DFT (r2SCAN) predicts that IrRh$_3$La$_2$Si$_4$ in P$\bar{4}$m2 has a single-crystal elastic constant C11 of 232 GPa, a single-crystal elastic constant C12 of 129 GPa, a single-crystal elastic constant C13 of 118 GPa, a single-crystal elastic constant C33 of 217 GPa, a single-crystal elastic constant C44 of 71.4 GPa and a single-crystal elastic constant C66 of 52.3 GPa.
r2SCAN+rVV10 shifted to the HSE06 gap gives Cs2SrCuCl6 in I4/mmm a direct absorption edge (α = 1 μm⁻¹) of 2.96 eV, a calculated absorption threshold measured from the band-gap energy of 0.03 eV, a direct absorption edge (α = 10 μm⁻¹) of 3.44 eV, a direct-transition absorption coefficient α(589 nm) of 0.00 per μm and a η$_{max}$ of an ideal 0.5 μm thick solar cell (direct transitions only) of 2.5 %.